Computed values

Q: What does HSE06 hybrid DFT give for YbThSi2O7 (C2, monoclinic)?
A: The theoretical energy gap is 1.79 eV.